DFT results

| Formula | Symmetry | System | Method | Remark | Result |
|---|---|---|---|---|---|
| BaSr<sub>2</sub>Ca<sub>10</sub> | Fmmm, #69 | - | r2SCAN | metallic, and in good metals electrons carry most of the heat | Pugh's ratio B/G 2.00; longitudinal wave velocity 3.59 km/s; transverse sound velocity 1.97 km/s; mean acoustic wave velocity 2.19 km/s; θ<sub>D</sub> 178 K; minimal lattice thermal conductivity (k<sub>min</sub>) 0.31 W m-1 K-1 |
| Cs<sub>2</sub>MgSe<sub>2</sub> | Ibam, #72 | - | HSE06 | - | calculated bandgap 3.32 eV |
| Tl<sub>2</sub>SrPuCl<sub>8</sub> | P-1, #2 | - | r²SCAN+U | - | nearest-neighbour Pu–Cl distance 2.56 Å; nearest-neighbour Sr–Cl distance 2.84 Å; nearest-neighbour Tl–Cl distance 2.98 Å |
| Ag2Ga2Te3S | C2 | - | HSE06 + SOC | - | intrinsic carrier concentration n<sub>i</sub> at T = 900 K 5e+15 cm⁻³ |
| RhO2 on ZnSe(110) | - | - | r²SCAN with HSE06 band edges | this method failed its lab check | E<sub>c</sub> − E<sub>F</sub> at the interface 1.96 eV; E<sub>F</sub> − E<sub>v</sub> at the interface 0.33 eV |
| Ag<sub>5</sub>F | Cm, #8 | - | r2SCAN | - | Ag 4d orbital occupancy per atom 9.9; barycentre of the filled part of the Ag 4d band referenced to the Fermi energy -4.37 eV; F 2p orbital occupancy per atom 5.7; barycentre of the filled part of the F 2p band referenced to the Fermi energy -4.96 eV |
| ScBiTe<sub>3</sub> | - | neutral V<sub>Sc</sub> in a sheet, periodic cell with 35 atoms | HSE06 | - | calculated maximum gap around the Fermi energy 0.992 eV; calculated occupied-unoccupied gap 0.520 eV; total magnetization of the cell 3 Bohr magnetons; highest spin magnetic moment among all atomic sites 0.511 Bohr magnetons |
| KSbP<sub>2</sub>Se<sub>6</sub> | P2<sub>1</sub>, #4 | - | r²SCAN + SOC | - | spin-orbit-induced spin splitting in the valence band 35 meV; k-linear spin-splitting coefficient of the valence band 0.30 eV Å; SOC-induced conduction-band spin splitting 84 meV |